Calculated properties

Compound & Symmetry & Method & Result \\
\hline
sodium lithium aluminum hydride NaLi2AlH6 & #146 & r²SCAN & mass per unit volume 1.25 g cm⁻³; E_hull (compound itself excluded from the hull) 14 meV atom⁻¹; E_coh 2.49 eV atom⁻¹ \\
nickel palladium oxide NiPdO2 & #166 & PBE & mass per unit volume 7.47 g cm⁻³; E_hull (compound itself excluded from the hull) -25 meV atom⁻¹; E_coh 4.35 eV atom⁻¹; density of states at the Fermi level 0.43 per eV per atom \\
Sc2ReOs3 & P63/mmc & PBEsol & mass per unit volume 14.28 g cm⁻³; density of states at the Fermi level 1.01 per eV per atom \\
indium aluminum phosphide In2AlP3 & #164 & PBEsol & mass per unit volume 5.129 g cm⁻³; avg. NN distance rNN 2.636 Å; a 3.774 Å; unit cell dimension c 18.35 Å; mean distance d_avg of the 6 nearest atoms from the P site 2.664 Å \\